We ran r²SCANh on chalcopyrite zinc silicon phosphide and found that its volume of the unit cell is 302.2 Å³, its number of formula units Z is 4 and its volume per atom is 18.89 Å³.